Simulation summary

Compound	Space group	Functional	Result
LiAg2LaCl6	R3	r2SCAN+rVV10	band centre from the valence band top (filled shells, Cl 3p) -2.71 eV
CsNiHfS3	P-1	r2SCAN meta-GGA	band centre from the valence band top (filled shells, S 3p) -3.58 eV
CsTmCoS3	Cmcm	r2SCAN+rVV10	band centre from the valence band top (filled shells, S 3p) -2.53 eV
NaLaCdTe3	Cmcm	r2SCAN+rVV10	band centre from the valence band top (filled shells, Te 5s) -10.21 eV; electrons per atom (filled shells, Te 5p) 4.8; band centre from the valence band top (filled shells, Te 5p) -1.59 eV